Simulation summary

At the HISS level, Zn3PtSn8 (space group Pm-3m, cubic) shows a volume of the conventional unit cell (Z = 1) of 290.5 Å³.
According to r²SCAN, K2Tl2PtO6 (space group C2/m, monoclinic) has a volume of the conventional unit cell (22 atoms) of 353.8 Å³.
According to r2SCAN+rVV10, Cs2PbC14Bi6 (space group P6/m, hexagonal) has a unit cell volume of 523.0 Å³, a number of atoms in the cell of 23 and a volume per atom of 22.74 Å³.
According to PET-OMAD-S (machine-learned potential), Cd5STeSe3 (space group P1, triclinic) has a volume of the unit cell of 285.0 Å³ and a number of formula units Z of 1.
According to vdW-DF-cx, I-copper tungsten sulfide (space group I-42m, tetragonal) has a unit cell volume of 290.5 Å³ and a number of atoms in the cell of 14.
At the r2SCAN+rVV10 level, Al4SiO8 (space group C2/m, monoclinic) shows a cell volume (Z = 2) of 245.7 Å³.
At the revPBE level, BN (space group F-43m) shows a unit-cell volume (8 atoms) of 47.86 Å³.
According to PBEsol, ScPb2BiO6 (space group Pmm2, orthorhombic) has a unit cell volume of 144.6 Å³ and a number of atoms in the cell of 10.